{"compound": "NbNi2Al3", "space_group": "P4/mmm", "method": "HSE", "DOS within ~0.4 eV of EF [states/eV per atom]": 0.268}
{"compound": "Zn3PI3", "space_group": "Pm", "method": "r2SCAN+rVV10 shifted to the HSE06 gap", "long-wavelength refractive index": 2.34, "optical dielectric constant": 5.48, "real refractive index (589 nm)": 2.47, "zero-frequency electronic birefringence Δn(0)": 0.025, "birefringence at a wavelength of 589 nm": 0.025, "reciprocal dispersive power": 13}
{"compound": "Sc3SnS6", "space_group": "R-3", "system": "temperature: 300 K", "method": "r²SCAN", "κph ∥ a [W/(m·K)]": 3.6, "b-axis lattice thermal conductivity [W/(m·K)]": 3.6, "lattice thermal conductivity along the c axis [W/(m·K)]": 3.6}
{"compound": "Mn5Ru6Ga", "space_group": "Cmmm", "method": "r²SCAN", "unscreened plasma frequency [eV]": 4.17, "root-mean-square Fermi velocity [×10⁵ m/s]": 4.14, "ρ·λ [×10⁻¹⁶ Ω m²]": 12.7, "smallest intraband plasma frequency [eV]": 4.02, "largest principal value of ωp [eV]": 4.27, "resistivity scaling figure of merit ρλ for the best axis [×10⁻¹⁶ Ω m²]": 12.0}
{"compound": "monoclinic hafnium(IV) oxide", "space_group": "P21/c", "system": "complex of a W atom occupying a Hf lattice site and a Zr atom occupying a Hf lattice site", "method": "PBE0", "(2+/+) level relative to the valence band maximum [eV]": 3.17, "(+/0) level relative to the valence band maximum [eV]": 3.85, "(0/-) level relative to the valence band maximum [eV]": 5.61}
{"compound": "PbCd2SeTe2", "space_group": "P3m1", "method": "SCAN+rVV10", "directionally averaged hole effective mass (harmonic mean) [m₀]": 0.319}
{"compound": "Sr2MgAg3Sn4", "space_group": "P-4m2", "method": "r²SCAN", "ρλ figure of merit along the worst transport axis [×10⁻¹⁶ Ω m²]": 35.8}
{"compound": "KIrBeH6", "space_group": "P312", "method": "r²SCAN", "occupation n_3p per K atom": 6.0, "centroid of the occupied K 3p PDOS (E_VBM = 0) [eV]": -13.36, "occupation n_5d per Ir atom": 8.0, "centroid of the occupied Ir 5d PDOS (E_VBM = 0) [eV]": -2.08, "occupation n_1s per H atom": 1.1, "centroid of the occupied H 1s PDOS (E_VBM = 0) [eV]": -3.53}
{"compound": "SnAt2", "space_group": "P63mc", "system": "sheet, 1 layer", "method": "r²SCAN", "directionally averaged hole effective mass (harmonic mean) [m₀]": 0.750}
{"compound": "orthorhombic CaZrO3(010) covered by cubic SrPd2(100), lattice match 2", "method": "r2SCAN+rVV10", "shortest distance across the interface [angstrom]": 2.13, "interface dipole potential step ΔV [eV]": 0.328}
{"compound": "CaPd2Pt", "space_group": "R-3m", "method": "r²SCAN", "volume-normalised absorption cross-section of a small spherical particle in water over 400–700 nm [μm²/μm³]": 19, "volume-normalised absorption cross-section of a small spherical particle in water over 700–1350 nm [μm²/μm³]": 4.6}
{"compound": "TiTcO4", "space_group": "P2/c", "method": "a test of r2SCAN+U's magnetic order (no splitting calculated)", "remark": "not an altermagnet", "average altermagnetic spin splitting (HSE06) [eV]": 0.000}
{"compound": "CeV2O5(121) surface", "space_group": "Pbam", "method": "r²SCAN", "γ_surf [J m⁻²]": 1.20}
{"compound": "ZrTaO4", "space_group": "P21/c", "method": "r2SCAN, with independent particles", "k_film(365 nm)": 0.02, "film RI at 365 nm": 2.00}
{"compound": "Cs2AgP", "space_group": "Cmcm", "method": "r2SCAN+rVV10", "stiffness matrix element C44 [GPa]": 19.8, "stiffness matrix element C55 [GPa]": 5.4, "stiffness matrix element C66 [GPa]": 2.5}
{"compound": "SrCuO2", "space_group": "Cmcm", "system": "-2% biaxial strain in the (010) plane", "method": "r²SCAN", "lowest ω_opt(Γ) (< 0 if imaginary) [cm-1]": 80.87}